{"compound": "HfNi14Ga", "space_group": "P4/mmm", "method": "DFT (r2SCAN)", "electron occupation of the 4p subshell per gallium atom": 2.7, "occupied Ga 4p band centre relative to E_F [eV]": -4.32}
{"compound": "BaGaSbS4", "space_group": "P21/m", "method": "r2SCAN+rVV10", "electron occupation of the 5p subshell per barium atom": 6.0, "DOS-weighted average of E − E_VBM over occupied Ba 5p states [eV]": -12.27, "electron occupation of the 4s subshell per gallium atom": 0.9, "DOS-weighted average of E − E_VBM over occupied Ga 4s states [eV]": -7.80, "electron occupation of the 4p subshell per gallium atom": 1.8, "electron occupation of the 5s subshell per antimony atom": 1.8}
{"compound": "Y2CoPt4Ga3", "space_group": "P-4m2", "method": "DFT (r2SCAN)", "electron occupation of the 4d subshell per yttrium atom": 1.9, "occupied Y 4d band centre relative to E_F [eV]": -2.83, "electron occupation of the 3d subshell per cobalt atom": 7.6, "occupied Co 3d band centre relative to E_F [eV]": -2.69, "electron occupation of the 5d subshell per platinum atom": 9.0, "occupied Pt 5d band centre relative to E_F [eV]": -3.88}
{"compound": "La3HfN4", "space_group": "Pmn21", "method": "DFT (r2SCAN)", "electron occupation of the 5d subshell per lanthanum atom": 1.5, "occupied La 5d band centre relative to E_F [eV]": -3.62, "electron occupation of the 4f subshell per lanthanum atom": 0.2, "occupied La 4f band centre relative to E_F [eV]": -3.15, "electron occupation of the 5d subshell per hafnium atom": 2.1, "occupied Hf 5d band centre relative to E_F [eV]": -4.05}
{"compound": "Cs2MgTiS4", "space_group": "Fddd", "method": "r2SCAN+rVV10", "electron occupation of the 5p subshell per cesium atom": 6.0, "DOS-weighted average of E − E_VBM over occupied Cs 5p states [eV]": -7.53, "electron occupation of the 3d subshell per titanium atom": 2.7, "electron occupation of the 3p subshell per sulfur atom": 5.0, "DOS-weighted average of E − E_VBM over occupied S 3p states [eV]": -1.45}
{"compound": "Ca2Cu4SnAs3", "space_group": "P-4m2", "method": "DFT (r2SCAN)", "electron occupation of the 3d subshell per copper atom": 9.8, "occupied Cu 3d band centre relative to E_F [eV]": -3.25, "electron occupation of the 5s subshell per tin atom": 1.6, "occupied Sn 5s band centre relative to E_F [eV]": -7.30, "electron occupation of the 5p subshell per tin atom": 3.0, "occupied Sn 5p band centre relative to E_F [eV]": -3.52}
{"compound": "Sr2CaPtO6", "space_group": "P21/c", "method": "DFT (r2SCAN)", "electron occupation of the 5d subshell per platinum atom": 7.0, "occupied Pt 5d band centre relative to E_F [eV]": -5.28, "electron occupation of the 2p subshell per oxygen atom": 5.1, "occupied O 2p band centre relative to E_F [eV]": -2.36}
{"compound": "Ba2Ag4Zn3Al", "space_group": "P-4m2", "method": "DFT (r2SCAN)", "electron occupation of the 5p subshell per barium atom": 6.0, "occupied Ba 5p band centre relative to E_F [eV]": -13.79, "electron occupation of the 4d subshell per silver atom": 9.9, "occupied Ag 4d band centre relative to E_F [eV]": -5.13, "electron occupation of the 3d subshell per zinc atom": 10, "occupied Zn 3d band centre relative to E_F [eV]": -7.48}
{"compound": "Mg4Sn2Bi", "space_group": "P21/m", "method": "DFT (r2SCAN)", "electron occupation of the 6p subshell per bismuth atom": 4.1, "occupied Bi 6p band centre relative to E_F [eV]": -2.54}
{"compound": "Sc5Co4Zn", "space_group": "P4/mmm", "method": "DFT (r2SCAN)", "electron occupation of the 3d subshell per scandium atom": 2.0, "occupied Sc 3d band centre relative to E_F [eV]": -1.63, "electron occupation of the 3d subshell per cobalt atom": 7.9, "occupied Co 3d band centre relative to E_F [eV]": -1.67, "electron occupation of the 3d subshell per zinc atom": 9.9, "occupied Zn 3d band centre relative to E_F [eV]": -7.24}
{"compound": "Li2PuMo2O10", "space_group": "P-1", "method": "r2SCAN+U", "electron occupation of the 6d subshell per plutonium atom": 1.5, "DOS-weighted average of E − E_VBM over occupied Pu 6d states [eV]": -3.35, "electron occupation of the 5f subshell per plutonium atom": 4.8, "DOS-weighted average of E − E_VBM over occupied Pu 5f states [eV]": -1.63, "electron occupation of the 4d subshell per molybdenum atom": 3.4, "DOS-weighted average of E − E_VBM over occupied Mo 4d states [eV]": -3.47}
{"compound": "KPaP2", "space_group": "R-3m", "method": "r2SCAN+rVV10", "electron occupation of the 3p subshell per potassium atom": 6.0, "DOS-weighted average of E − E_VBM over occupied K 3p states [eV]": -13.41, "electron occupation of the 6d subshell per protactinium atom": 2.9, "electron occupation of the 5f subshell per protactinium atom": 1.6, "DOS-weighted average of E − E_VBM over occupied Pa 5f states [eV]": -0.54, "electron occupation of the 3p subshell per phosphorus atom": 3.7}
{"compound": "CuBr2·4H2O", "space_group": "P21/c", "method": "r2SCAN+U+rVV10", "electron occupation of the 4p subshell per bromine atom": 5.6, "DOS-weighted average of E − E_VBM over occupied Br 4p states [eV]": -1.16}
{"compound": "C10H12N2O11S2U", "space_group": "P-1", "method": "r2SCAN+rVV10", "electron occupation of the 5f subshell per uranium atom": 2.6, "DOS-weighted average of E − E_VBM over occupied U 5f states [eV]": -1.81, "electron occupation of the 2p subshell per carbon atom": 2.8, "DOS-weighted average of E − E_VBM over occupied C 2p states [eV]": -4.76, "electron occupation of the 2p subshell per oxygen atom": 4.8, "DOS-weighted average of E − E_VBM over occupied O 2p states [eV]": -2.70}
{"compound": "Sr3FeN3", "space_group": "Cmcm", "method": "DFT (r2SCAN)", "electron occupation of the 3d subshell per iron atom": 6.2, "DOS-weighted average of E − E_VBM over occupied Fe 3d states [eV]": -3.38, "electron occupation of the 2p subshell per nitrogen atom": 4.6, "DOS-weighted average of E − E_VBM over occupied N 2p states [eV]": -2.87}
{"compound": "ScRhBi", "space_group": "F-43m", "method": "DFT (r2SCAN)", "electron occupation of the 3d subshell per scandium atom": 1.7, "occupied Sc 3d band centre relative to E_F [eV]": -1.74, "electron occupation of the 4d subshell per rhodium atom": 8.5, "occupied Rh 4d band centre relative to E_F [eV]": -2.18, "electron occupation of the 6s subshell per bismuth atom": 1.7, "occupied Bi 6s band centre relative to E_F [eV]": -11.12}